First-principles data

PBEsol+SOC run on Nb4CrFeB4 (P4/m) (remark: another spin order may be lower) finished: net magnetic moment = 1.63 μB/formula unit
BEEF-vdW run on MnIr₂Sn₄ (R-3m) (remark: not the ground state) finished: net magnetic moment = 3.77 μB/formula unit
DFT (r2SCAN) run on bismuth platinate (Fd-3m) finished: net magnetic moment = 0.00 μB/formula unit
DFT (r2SCAN) run on Ca₂GdO₂(BO₃) (C2/m) finished: net magnetic moment = 0.00 μB/formula unit
DFT (r2SCAN) run on Ba₁₂TiO₈(O₂)₆ (P4/nmm) finished: net magnetic moment = 0.00 μB/formula unit
rev-vdW-DF2 run on nickel dichloride (P-3m1) (remark: other calculations of this phase find no net moment) finished: net magnetic moment = 2.00 μB/formula unit
DFT (r2SCAN) run on Li₇RuO₆ (R3) finished: net magnetic moment = 0.00 μB/formula unit
DFT (r2SCAN) run on BaTaN2 (P4/nmm) finished: net magnetic moment = 0.00 μB/formula unit
DFT (PBEsol) run on MnHfO3 (R-3) finished: net magnetic moment = 0.00 μB/formula unit
PBE+U run on Co5CdO8 (F-43m) (remark: another spin order may be lower) finished: net magnetic moment = 3.00 μB/formula unit
hybrid DFT (HSE06) run on Be₂AlPN₄ (I-42m) finished: net magnetic moment = 0.00 μB/formula unit
DFT (r2SCAN) run on Nb3VO8 (C2/m) (remark: another spin order may be lower) finished: net magnetic moment = 1.92 μB/formula unit
DFT (r2SCAN) run on Ce₃Pd₅Si (Imma) finished: net magnetic moment = 2.87 μB/formula unit
DFT (r2SCAN) run on Be3WN4 (Pmn21) finished: net magnetic moment = 0.00 μB/formula unit
DFT (r2SCAN) run on ThOsGe₂ (Cmcm) finished: net magnetic moment = 0.00 μB/formula unit
DFT (r2SCAN) run on Au₂AgCoIn₂ (C2) (remark: not the ground state) finished: net magnetic moment = 2.08 μB/formula unit
r2SCAN+U run on Ba₃MnAsF₅ (P4/nmm) finished: net magnetic moment = 0.00 μB/formula unit
DFT (r2SCAN) run on chalcopyrite CuBSe₂ finished: net magnetic moment = 0.00 μB/formula unit
DFT (r2SCAN) run on Co₂Ni₃Zn₅ (P4mm) (remark: the magnetic order is undecided) finished: net magnetic moment = 0.00 μB/formula unit
HSEsol run on honeycomb sodium iridate finished: net magnetic moment = 1.00 μB/formula unit
hybrid DFT (HSE06) run on Be4Se3S (P-43m) finished: net magnetic moment = 0.00 μB/formula unit
r2SCAN+rVV10 run on RhNi₄ (I4/mmm) finished: net magnetic moment = 3.93 μB/formula unit
PBE+U run on Mn₃Fe₂TiO₈ (C2/m) (remark: another spin order may be lower) finished: net magnetic moment = 3.00 μB/formula unit
DFT (r2SCAN) run on Mg₃Zr (I-43m) finished: net magnetic moment = 0.00 μB/formula unit